Calculated properties

r²SCAN predicts that Zr3MnIr2 (Cmmm) has an E_above_hull of 113 meV/atom, an E_coh per atom of 6.38 eV atom⁻¹, a D(EF) of 0.84 per eV per atom, a band value of the electronic specific heat coefficient of 11.82 mJ/(mol K²), a calculated density of 10.98 g/cm^3 and an E_form (SOC) of -0.620 eV atom⁻¹.